Formula & Symmetry & Method & Remark & B/G ratio & Speed of longitudinal sound waves [km/s] & Transverse sound velocity [km/s] & Mean acoustic wave velocity [km/s] & θ_D [K] & Minimum phonon thermal conductivity [W/mK] \\
\hline
CoPt3 & Cmmm & r2SCAN & metallic, and in good metals electrons carry most of the heat & 2.48 & 4.53 & 2.32 & 2.60 & 317 & 0.86 \\
orthorhombic Ca3Pd4Al4 & Immm & r2SCAN & metallic, and in good metals electrons carry most of the heat & 2.67 & 5.01 & 2.50 & 2.81 & 311 & 0.77 \\